Computed values

## C12H12Na2O14Rb2 (P-1, No. 2)
r2SCAN+rVV10 results
B_0: 23 GPa

## C17H11ClO2 (P21, No. 4)
r2SCAN+rVV10 results
pressure coefficient of the band gap dE_g/dP: -71.7 meV/GPa
computed band gap volume deformation potential: 0.80 eV
computed a_V (lowest direct gap): 0.66 eV
bulk modulus (K): 11.1 GPa

## MnONH (R3m)
r2SCAN+rVV10 shifted to the HSE06 gap results
RI at 589 nm (polarization ⊥ c): 2.74
refractive index n_c at 589 nm: 2.32

## Ag2PbGeF8 (P2/m, No. 10)
r²SCAN results
computed electronic band gap: 2.38 eV

## Sc2FeAl4Ge2 (I4/mmm)
PET-MAD-S 1.6 (machine-learned potential) results
volume per atom: 16.9 Å^3/atom

## BaPd2Zn2 (Fddd, No. 70)
r²SCAN results
elastic shear modulus: 10.0 GPa
modulus of elasticity in tension: 28.0 GPa
negative ratio of transverse to axial strain: 0.40
density: 7.13 g cm⁻³
bulk modulus (K): 37.1 GPa

## BaAlGeF (P4/nmm)
r²SCAN results
main component V_zz of the EFG tensor at F: 0.90 ×10²¹ V/m²
asymmetry parameter of the electric field gradient at F: 0.00

## RbKNbF6 (P-31c, No. 163)
r²SCAN results
main component V_zz of the EFG tensor at Rb: 4.30 ×10²¹ V/m²
asymmetry parameter of the electric field gradient at Rb: 0.00
magnitude of the Rb quadrupole coupling constant: 13.9 MHz
highest zero-field quadrupole resonance frequency of the Rb nuclei: 6.93 MHz
main component V_zz of the EFG tensor at K: 2.24 ×10²¹ V/m²
asymmetry parameter of the electric field gradient at K: 0.00

## Ge-fresnoite (Ba2TiGe2O8) (P4bm, No. 100)
r²SCAN results
electron–LO-phonon coupling constant α_e: 7.87
mean LO phonon frequency ω_LO: 34 meV

## BaBi2Al2O7 (R32)
r2SCAN shifted to the HSE06 gap results
refractive index n (λ → ∞): 1.86
high-frequency dielectric constant: 3.45
optical constant n at 589 nm: 1.90
optical anisotropy Δn in the long-wavelength limit: 0.072
refractive-index anisotropy at 589 nm: 0.082
ν_d: 27

## Zn8Se7S (F-43m), interstitial S
HSE results
(0/+) CTL above the VBM: 0.25 eV
(0/+) CTL below the CBM: 2.21 eV

## θ-Al2Cu, (100)-plane biaxial strain: -1.2%
BEEF-vdW results
electronic density of states near the Fermi level (within about 0.2 eV): 0.326 states/eV per atom

## BaHgSe2 (Pmc21, No. 26)
r2SCANh results
heat of formation: -1.41 eV atom⁻¹

## Y12Ni6Pt (Im-3, No. 204)
r²SCAN results
Fermi-level DOS including spin-orbit effects: 1.02 per eV per atom
spin-orbit-corrected cohesive energy E_coh: 4.64 eV atom⁻¹

## InxGa1−xAs (x = 0.6875)–GaAs1−xSbx (x = 0.25) heterointerface, pseudomorphic on In0.25Ga0.75As(001)
HSE06 + SOC results
conduction-band offset (GaAs0.75Sb0.25 minus In0.6875Ga0.3125As): 0.458 eV
valence-band offset (In0.6875Ga0.3125As minus GaAs0.75Sb0.25): -0.0983 eV
computed band gap E_g of In0.6875Ga0.3125As: 0.505 eV
computed band gap E_g of GaAs0.75Sb0.25: 0.865 eV

## BaYAuSi3 (Fmmm)
r²SCAN results
maximum ρλ over the transport axes: 41.3 ×10⁻¹⁶ Ω m²